Simulation summary

We ran GFN1-xTB (tight binding) on ordered MoS0.75Se1.25 (P3m1) (remark: doubtful: it relaxed to a cell whose proportions differ from the given one's by over 8%) and found that its volume of the conventional unit cell (12 atoms) is 231.1 Å³.
We ran r2SCAN+rVV10 on germanium(II) telluride (GeTe) (R-3m) and found that its volume of the conventional unit cell (hexagonal axes) is 341.8 Å³ and its number of formula units Z is 6.